Simulation summary

HSE06+BSE predicts that strontium hafnium oxide in Cmcm, no. 63 (ε$_{biax}$ = +1.5% in the (001) plane) has a binding energy of the lowest direct exciton of 0.458 eV and a refractive index at 589 nm with excitons of 2.100.